1. Cs3NpO4(OH)2·3H2O (space group C2/c): r2SCAN meta-GGA average self-force constant of Cs 37 N/m, average self-force constant of Np 884 N/m, average self-force constant of O 322 N/m, average self-force constant of H 251 N/m
2. CaPtAs (space group I4_1md): r2SCAN meta-GGA average self-force constant of Ca 55 N/m, average self-force constant of Pt 127 N/m, average self-force constant of As 151 N/m